DFT results

r2SCAN meta-GGA predicts that NbCoAuZn in P4mm has an EFG tensor eigenvalue V$_{zz}$ for Nb of 0.90 ×10²¹ V/m², a Nb quadrupolar asymmetry parameter η$_Q$ of 0.00, a modulus of the niobium nuclear quadrupole coupling e²Qq/h of 6.97 MHz, a maximum niobium nuclear quadrupole resonance (NQR) frequency of 1.16 MHz and a Co quadrupolar asymmetry parameter η$_Q$ of 0.00.
r2SCAN meta-GGA gives Cr$_2$Rh$_8$Pt in C2/m an EFG tensor eigenvalue V$_{zz}$ for Cr of -0.73 ×10²¹ V/m², a Cr quadrupolar asymmetry parameter η$_Q$ of 0.83, a modulus of the chromium nuclear quadrupole coupling e²Qq/h of 2.65 MHz and a maximum chromium nuclear quadrupole resonance (NQR) frequency of 1.47 MHz.